{"compound": "HfPdNiAl", "space_group": "#186", "system": "neutral Pd-on-Hf antisite, 32-atom supercell, elemental reference states", "method": "SOGGA", "remark": "doubtful: it includes the strain energy of another functional's geometry", "ΔEf [eV]": 1.96}
{"compound": "Ba₂Sr₂Bi₂O", "space_group": "#139", "method": "vdW-DF3-opt1", "Debye characteristic temperature from elastic data [K]": 194.1}
{"compound": "ordered W₀.₅Mo₀.₅SeTe", "space_group": "#164", "system": "W-site Nb, substituted fraction x = 1/6", "method": "r2SCAN+rVV10", "substitution energy E_sub [eV]": -1.43}
{"compound": "Ca₅Cu₂Au", "space_group": "#140", "method": "DFT (r2SCAN)", "bare plasma frequency ωpl [eV]": 3.10, "Fermi-surface rms average of vF [×10⁵ m/s]": 4.29, "interconnect figure of merit ρλ [×10⁻¹⁶ Ω m²]": 23.2, "lowest Drude plasma frequency [eV]": 2.96, "ħω_p (max) [eV]": 3.17, "ρλ product along the best axis [×10⁻¹⁶ Ω m²]": 22.3}